Computed values

1. Ag1 In1 Sn2 in C2/m, No. 12: r2SCAN meta-GGA conventional cell volume (8 atoms) 198.1 Å³
2. Al4 As3 Ga1 Sb2 in R3m, No. 160: r2SCAN meta-GGA conventional cell volume (hexagonal axes) 759.7 Å³, number of formula units Z 3
3. BiZnO2F in P4mm: r2SCAN meta-GGA conventional cell volume 72.35 Å³, number of formula units Z 1, volume per atom 14.47 Å³
4. C3H12BN in P21/c: r2SCAN+rVV10 conventional cell volume 538.6 Å³, number of atoms in the cell 68
5. Ge1 P3 Zr4 in Pm-3m, No. 221: r2SCAN meta-GGA conventional cell volume 152.0 Å³, number of atoms in the cell 8
6. rock-salt LuN: r2SCAN meta-GGA conventional cell volume (Z = 4) 107.2 Å³, volume per atom 13.40 Å³
7. Au2 Ge2 Th1 in P4/nmm, No. 129: GGA-PBEsol conventional cell volume 201.2 Å³, number of formula units Z 2
8. F4 Ni1 V1 in I4/mmm, No. 139: r2SCAN+U conventional cell volume (Z = 2) 142.3 Å³, volume per atom 11.86 Å³
9. Ba1 N6 O1 P2 Si2 in Pmn21, No. 31: r2SCAN meta-GGA conventional cell volume (Z = 2) 292.1 Å³, volume per atom 12.17 Å³
10. alpha-WB in I41/amd: GGA-PBE conventional cell volume 167.7 Å³, number of atoms in the cell 16, volume per atom 10.48 Å³
11. Hf1 Mo3 Te8 in Pm, No. 6: rVV10 conventional cell volume 325.9 Å³, number of atoms in the cell 12
12. S1 Se1 Zr1 in C2/m, No. 12: PBE+D3(BJ) conventional cell volume 277.9 Å³, number of atoms in the cell 12
13. Ag2HfSe3 in Cmc21: MACE-MPA-0 (machine-learned potential) conventional cell volume 685.1 Å³, number of atoms in the cell 24, volume per atom 28.54 Å³
14. As2 Hf1 Ni4 in P42/mnm, No. 136: r2SCAN meta-GGA conventional cell volume 182.1 Å³, number of formula units Z 2
15. DyMn2 in Cmcm: r2SCAN meta-GGA conventional cell volume 465.6 Å³, number of formula units Z 8
16. Ag1 Al2 Li1 Se2 Te2 in C2, No. 5: r2SCAN+rVV10 conventional cell volume 421.2 Å³, number of atoms in the cell 16
17. F4 Hg2 O1 Ta1 in P-1, No. 2: r2SCAN+rVV10 conventional cell volume (16 atoms) 273.0 Å³
18. Ca1 Cu1 O1 S1 in Pmmm, No. 47: GGA-PBEsol conventional cell volume 64.05 Å³, number of atoms in the cell 4
19. N2 Ru1 W1 in P3m1, No. 156: PET-OMat-S (machine-learned potential) conventional cell volume 46.04 Å³, number of atoms in the cell 4
20. Cr3GaH in Pm-3m: GGA-PBEsol conventional cell volume (Z = 1) 50.40 Å³
21. CoScCrO4 in Imma: r2SCAN meta-GGA conventional cell volume (Z = 4) 308.0 Å³
22. F6 Li1 Os1 in P312, No. 149: GAM conventional cell volume (8 atoms) 102.4 Å³
23. Al2 Co1 Cu1 in Fm-3m, No. 225: GGA-PBEsol conventional cell volume (16 atoms) 192.4 Å³
24. N4 Nb1 Ti1 Zr2 in P-6m2, No. 187: DFT-LDA conventional cell volume 84.80 Å³, number of atoms in the cell 8